Calculations on Sr$_{6}$Co$_{4}$O$_{13}$ (No. 12) with r2SCAN+U yield a net magnetic moment μ of 0.00 μB per atom.
With HSEsol, we obtain for Mn$_{6}$GaGe (No. 123) (biaxially strained by -1% in the (100) plane) a net magnetic moment μ of 0.99 μB per atom.
With HSE06, we obtain for GaAlTe$_{3}$ (No. 9) a net magnetic moment μ of 0.00 μB per atom.
With r²SCAN, we obtain for RbAg$_{3}$Au$_{2}$ (No. 191) a net magnetic moment μ of 0.00 μB per atom.